Computed values

At the r2SCAN level, Ag$_{2}$Pd$_{2}$O$_{7}$ (Imma, orthorhombic) (remark: the magnetic order is undecided) shows a net spin moment of 0.12 μB per atom.